r2SCAN+U+rVV10 run on Co₃(AsO₄)₂·8H₂O (space group C2/m) finished: mean atomic volume = 8.2 Å3/atom
r2SCAN+rVV10 run on Np₃LaK₄S₈ (space group R3̄m) finished: per-atom electron population of the occupied K(3p) states = 6.0, normalized first moment of the occupied K 3p projected density of states about the VBM = -14.50 eV, per-atom electron population of the occupied La(5d) states = 1.8, per-atom electron population of the occupied La(4f) states = 0.2, normalized first moment of the occupied La 4f projected density of states about the VBM = -2.57 eV, per-atom electron population of the occupied Np(6d) states = 1.9